Computed values

| crystal | symmetry | functional | remark | magnetic moment per formula unit [μB] |
|---|---|---|---|---|
| GeSi$_{4}$C$_{5}$ | Imm2 | r2SCAN meta-GGA | - | 0.00 |
| Ga3PSe3 | Cm | HSE06 hybrid DFT | - | 0.00 |
| LiCd$_{2}$AsI$_{2}$ | I$\bar{4}$m2 | r²SCAN+rVV10 | - | 0.00 |
| Cr$_{4}$S$_{3}$Se$_{3}$ | R3 | r2SCAN meta-GGA | - | 0.00 |
| PtNi$_{4}$ intermetallic | I4/m | PBEsol+SOC | - | 2.80 |
| MnAgZnIn intermetallic | P4mm | r2SCAN meta-GGA | another spin order may be lower | 3.56 |
| YFe4Si2 | P42/mnm | MS-B86bl | another spin order may be lower | 4.12 |
| molybdenum indium boride (Mo$_{2}$InB$_{2}$) | I$\bar{4}$m2 | r2SCAN meta-GGA | - | 0.00 |
| hafnium tantalum nitride (HfTa$_{3}$N$_{6}$) | C2/m | DFT (PBE) | - | 0.00 |
| Ni2ZrAl | Fm-3m | HSE06 hybrid DFT | - | 0.90 |
| W$_{6}$O$_{15}$N | Pmma | r2SCAN meta-GGA | the magnetic order is undecided | 0.55 |
| Ba2BiO2(AsO4) | Amm2 | HSE06 hybrid DFT | - | 0.00 |
| mercury cadmium zinc sulfide (Hg$_{2}$CdZnS$_{4}$) | I$\bar{4}$ | r²SCAN+rVV10 | - | 0.00 |
| zinc manganese oxide (ZnMnO$_{3}$) | R$\bar{3}$ | r2SCAN meta-GGA | - | 3.0 |
| Mn2AgAu | I4/mmm | r2SCAN meta-GGA | - | 0.00 |
| Li2ScIn2 | R-3m | r2SCAN meta-GGA | - | 0.00 |